MnGe2Se4 [Pnma] was studied in harmonic phonons (r2SCAN, with PBEsol+U's Born charges), where its band-edge frequency ratio f_upper/f_lower of the first phononic bandgap calculated with r2SCAN (1 if no gap exists) equals 1.25, its r2SCAN zero-point vibrational energy equals 25.3 meV/atom, its S_vib(298 K, r2SCAN) equals 280.0 J/(mol K) and its harmonic vibrational heat capacity at 298 K calculated with r2SCAN equals 167.3 J/(mol K).
Within r2SCAN, harmonic, PbPt6O8 [Pm-3] is found to have a band-edge frequency ratio f_upper/f_lower of the first phononic bandgap calculated with r2SCAN (1 if no gap exists) of 1.77, a r2SCAN zero-point vibrational energy of 60.4 meV/atom and a S_vib(298 K, r2SCAN) of 351 J/(mol K).